First-principles data

At the SCAN level, MoP2 (space group C2/m, No. 12) shows a density of states within about 0.2 eV of the Fermi energy of 0.214 states/eV per atom.
At the WC level, Y3PdZn2 (space group P-3m1) shows a density of states within about 0.2 eV of the Fermi energy of 0.584 states/eV per atom.
At the PBEsol level, ordered PbSi1.5Ge0.5C2 (space group I-4m2, No. 119) shows a density of states within about 0.2 eV of the Fermi energy of 0.144 states/eV per atom.
According to PBEsol, Lu4Ir2AgAuC2 (space group I4/mmm) has a density of states within about 0.2 eV of the Fermi energy of 0.275 states/eV per atom.